With r2SCAN meta-GGA, we obtain for V6RuRh (Cmmm) a plasma frequency of 4.47 eV, a rms Fermi velocity of 3.62 ×10⁵ m/s, a resistivity times mean free path of 10.1 ×10⁻¹⁶ Ω m², a lowest plasma frequency of 4.31 eV, a highest plasma frequency of 4.70 eV and a resistivity times mean free path along best axis of 9.50 ×10⁻¹⁶ Ω m².